RbPrSe2 in R-3m, at 300 K by r2SCAN+rVV10 -> frequency below which heat is carried (50%) 53 cm-1, frequency below which heat is carried (90%) 107 cm-1
Mg3ZnSe4 in P-43m, for T = 600 K by r2SCAN+rVV10 -> frequency below which heat is carried (50%) 45 cm-1, frequency below which heat is carried (90%) 101 cm-1
K2SmP2S7 in C2, for T = 300 K by r2SCAN+rVV10 -> frequency below which heat is carried (50%) 24 cm-1, frequency below which heat is carried (90%) 79 cm-1
LiPbP3O9 in P-1, for T = 300 K by r2SCAN meta-GGA -> frequency below which heat is carried (50%) 46 cm-1, frequency below which heat is carried (90%) 500 cm-1
ScGeSbO6 in P42nm, for T = 300 K by r2SCAN meta-GGA -> frequency below which heat is carried (50%) 92 cm-1, frequency below which heat is carried (90%) 232 cm-1
Cu2Al6O5(BO3)4 in Cm, for T = 300 K by r2SCAN meta-GGA -> frequency below which heat is carried (50%) 64 cm-1, frequency below which heat is carried (90%) 389 cm-1
MgSc2O4 in Fd-3m, at 600 K by r2SCAN meta-GGA -> frequency below which heat is carried (50%) 84 cm-1, frequency below which heat is carried (90%) 253 cm-1
MgHgCd2Se4 in I-42m, for T = 300 K by r2SCAN+rVV10 -> frequency below which heat is carried (50%) 20 cm-1, frequency below which heat is carried (90%) 79 cm-1